| crystal | space group | theory | magnetic moment [μB per formula unit] |
|---|---|---|---|
| RbAmTe2 | P63/mmc | r2SCAN+rVV10 | 0.00 |